Crystal; Symmetry; Case; Method; Remark; Result
Ba1 Bi2 Sc2; #139; -; r2SCAN+rVV10; metallic, and in good metals electrons carry most of the heat; "ratio of bulk to shear moduli (K/G) 2.13; speed of sound (longitudinal) 3.15 km s⁻¹; shear wave velocity 1.69 km s⁻¹; average sound speed v_avg 1.89 km s⁻¹; Debye characteristic temperature 176 K; glass limit of κ_lat 0.36 W/m-K"
La3 Sb2 Se1; #71; recoil-free γ-ray resonance absorption by antimony-121; r2SCAN+rVV10; -; "isomer shift at Sb nuclei (InSb standard) 1.12 mm/s; eQV_zz(Sb) 0.27 mm/s; main component Vzz of the EFG tensor at Sb -0.62 ×10²¹ V/m²; EFG asymmetry (Sb) 0.31"
B2 Ru2 Tb1; #139; -; HSE12; without LO-TO splitting; ω_max(Γ) 589 cm^-1
Al4SiC4; P63mc; (10-10) surface, ending in Al3C2 over Al2Si2C4, from the bulk band edges; r2SCAN; -; surface electron affinity 3.09 eV
K2 O12 P4 Zn1; #9; -; HSE06; -; "calculated smallest direct gap 7.06 eV; calculated Eg (with SOC) 7.05 eV"
hexagonal BN(0001) on top of rhombohedral RbErO2(0001); -; -; r2SCAN+rVV10; -; "work of separation W_sep 0.19 J/m²; shortest nearest-neighbor distance across the interface 3.68 Å; interface dipole potential 0.31 eV"
orthorhombic silver gallium sulfide; -; gallium-on-sulfur antisite defect (Ga_{S}), site 4a at 0.1 0.14 0.61, in the growth that favours it most; r2SCAN with HSE06 band edges; further charges may be stable; "formation energy at the VBM for charge state +3 0.47 eV; formation energy at the VBM for charge state +1 1.48 eV; formation energy at the VBM for charge state 0 2.79 eV; formation energy at the VBM for charge state -1 4.73 eV; formation energy at the VBM for charge state -2 7.51 eV"
Pd1 Si1 Zr1; #62; palladium hopping between interstitial positions, path: the easiest; r2SCAN on a learned potential's paths; -; migration energy ΔEm 0.98 eV